LaGeCl7 (P-3, No. 147) | HSEsol | computed band gap 6.0 eV
GaGeAsSe (P-3m1, No. 164) | HSE06 | computed band gap 1.1 eV
zinc-blende ZnSe (F-43m) | GW (G0W0 from PBE) | computed band gap 2.4 eV [measured: band gap 2.58 eV (sphalerite, at Γ)]
SbSCl (P21/m, No. 11) | HSE06 | computed band gap 2.3 eV
FeBrF (Cm, No. 8) | r2SCAN+rVV10 | computed band gap 1.1 eV
WPo3O9 (P63, No. 173) | an optimally tuned hybrid with spin-orbit coupling | computed band gap 3.0 eV
rock-salt MgSe, at 3 GPa | GW (G0W0 from LDA) | computed band gap 2.8 eV [measured: MgSe (zinc blende, F-43m) at ambient pressure: band gap 4.05 eV (300 K)]
Li2VO2N (Cmc21, No. 36) | HSE06 | computed band gap 3.5 eV